First-principles data

crystal & space group & method & result \\
\hline
Pt$_7$Bi & Fm-3m & DFT (r2SCAN) & plasma frequency 3.73 eV; rms Fermi velocity 2.63 ×10⁵ m/s; resistivity times mean free path 10.3 ×10⁻¹⁶ Ω m² \\
Mg$_2$VAu$_8$ & C2/m & DFT (r2SCAN) & largest spin moment within a sphere 2.39 μB \\